DFT results

Within BLYP, manganese phosphorus triselenide (R-3) (remark: it relaxed far from the starting structure) is found to have a volume of the unit cell (hexagonal axes) of 1463 Å³ and a number of atoms in the cell of 30.